PBEsol predicts that TaRh₂Zn in I4/mmm, No. 139 has a lowest zone-center optical phonon frequency (negative if imaginary) of 133.7 1/cm.
HSE06 with spin–orbit coupling gives p-type conduction in tiemannite (mercury selenide) a Seebeck coefficient S at T = 300 K and doping concentration 1e+18 cm⁻³ of -41 μV K⁻¹, a Seebeck coefficient S at T = 300 K and doping concentration 1e+19 cm⁻³ of 140 μV K⁻¹, a Seebeck coefficient S at T = 300 K and doping concentration 1e+20 cm⁻³ of 108 μV K⁻¹ and a Seebeck coefficient S at T = 300 K and doping concentration 1e+21 cm⁻³ of 41 μV K⁻¹.